Calculated properties

CuZnO2 (space group P-4m2, tetragonal)
functional: SevenNet-l3i5 (machine-learned potential)
unit cell volume (4 atoms): 48.43 Å³
volume per atom: 12.11 Å³

Zr2GeSiO8 (space group C2/m, monoclinic)
functional: LAK
unit cell volume: 261.9 Å³
number of formula units Z: 2